Calculated properties

Sb₂₉Ge₂₆Te₂₄Se₂₁ glass
functional: r²SCAN+rVV10
remark: a learned potential made the glass; this method failed its lab check; its conductivities tend to be low
600 K thermal conductivity by the Allen-Feldman (AF) method: 0.165 W/mK

amorphous Hf56Si29Sc15 oxide
functional: r²SCAN+rVV10
remark: a learned potential made the glass; this method failed its lab check; its conductivities tend to be low
100 K thermal conductivity by the Allen-Feldman (AF) method: 0.343 W/mK
150 K thermal conductivity by the Allen-Feldman (AF) method: 0.473 W/mK
200 K thermal conductivity by the Allen-Feldman (AF) method: 0.570 W/mK
250 K thermal conductivity by the Allen-Feldman (AF) method: 0.642 W/mK
400 K thermal conductivity by the Allen-Feldman (AF) method: 0.764 W/mK
500 K thermal conductivity by the Allen-Feldman (AF) method: 0.804 W/mK

28.5Ga₂O₃–55.6SnO₂–11.9ZnO–4Al₂O₃ glass (mol%)
functional: r²SCAN+rVV10
remark: a learned potential made the glass; this method failed its lab check; its conductivities tend to be low
600 K thermal conductivity by the Allen-Feldman (AF) method: 0.943 W/mK

88.3HfO₂–11.7Ta₂O₅ glass (mol%)
functional: r²SCAN+rVV10
remark: a learned potential made the glass; this method failed its lab check; its conductivities tend to be low
600 K thermal conductivity by the Allen-Feldman (AF) method: 0.933 W/mK